DFT results

tetragonal molybdenum manganese arsenide MoMnAs in P4/nmm
functional: PET-OMat-S (machine-learned potential)
unit cell volume: 94.82 Å³
number of formula units Z: 2
volume per atom: 15.80 Å³

monoclinic neptunium tantalum oxide NpTaO4 in C2/c
functional: DFT (r2SCAN)
unit cell volume: 319.7 Å³
number of atoms in the cell: 24

HfTiO4 in P212121
functional: DFT (r2SCAN)
unit cell volume: 284.9 Å³
number of atoms in the cell: 24

monoclinic cesium bismuth indium bromide Cs2BiInBr6 in P2_1/c
functional: r²SCAN+rVV10
unit cell volume: 784.6 Å³
number of formula units Z: 2

AlV2O4 in R-3m
functional: DFT (r2SCAN)
unit cell volume (hexagonal axes): 840.0 Å³
number of atoms in the cell: 84

trigonal sodium barium lanthanum chloride NaBaLaCl6 in P-31c
functional: r²SCAN+rVV10
unit cell volume: 577.8 Å³
number of atoms in the cell: 18

orthorhombic LaScPtNiZn4 in Amm2
functional: PET-OMat-S (machine-learned potential)
unit cell volume: 291.6 Å³
number of atoms in the cell: 16

monoclinic ordered Mg0.6Zn0.4Se0.2Te0.1S0.7 in Pm
functional: PET-OMat-S (machine-learned potential)
unit cell volume: 472.0 Å³
number of atoms in the cell: 20

monoclinic iron carbide Fe5C2 in C2/c
functional: MACE-MPA-0 (machine-learned potential)
unit cell volume (28 atoms): 258.7 Å³
volume per atom: 9.239 Å³

hexagonal tantalum phosphide TaP in P-6m2
functional: DFT-PBE
unit cell volume (Z = 1): 31.86 Å³

Li2LaSn in Fm-3m
functional: RPBE+D3
unit cell volume: 347.1 Å³
number of atoms in the cell: 16

tetragonal Fe2Pd3Zn intermetallic in P4/mmm
functional: r²SCAN+rVV10
unit cell volume (6 atoms): 81.80 Å³
volume per atom: 13.63 Å³